According to r2SCAN meta-GGA, ZrTiO4 (P21212) (remark: signs depend on the cell's orientation) has an ions' part of the Pockels coefficient (r52) of -11.4 pm/V, an ions' part of the Pockels coefficient (r41) of -10.5 pm/V and an ions' part of the Pockels coefficient (r63) of -0.56 pm/V.
According to r2SCAN meta-GGA, wurtzite-derived Mg₂SbN₃ (remark: signs depend on the cell's orientation) has an ions' part of the Pockels coefficient (r33) of 2.12 pm/V, an ions' part of the Pockels coefficient (r23) of -0.50 pm/V, an ions' part of the Pockels coefficient (r42) of -0.44 pm/V, an ions' part of the Pockels coefficient (r51) of -0.48 pm/V and an ions' part of the Pockels coefficient (r13) of -0.55 pm/V.